CaNb2In4 [I4/mmm] / r2SCAN / cell volume V 312.0 Å³ / number of formula units Z 2 / volume per atom 22.28 Å³
Mn2CoZn [P4/nmm] / r2SCAN / cell volume V (Z = 2) 104.4 Å³
Sc4CNS2 [P2/m] / r2SCAN / cell volume V 117.9 Å³ / number of atoms in the cell 8
Zn3Fe2GeS8 [P-42_1c] / r2SCAN / cell volume V 576.2 Å³ / number of atoms in the cell 28